Calculated properties

| Compound | Space group | Functional | Cell volume [Å³] | Number of atoms in the cell |
|---|---|---|---|---|
| MnFePtCo | P4mm | MACE-MPA-0 (machine-learned potential) | 52.98 | 4 |